Calculated properties

Task: estimate the r2SCAN result for InPd4Se8 (No. 216).
Answer: band centre from the Fermi level (filled shells, Se 4p) -3.54 eV

Task: estimate the r2SCAN result for AlTeS2 (No. 166).
Answer: band centre from the Fermi level (filled shells, S 3p) -4.40 eV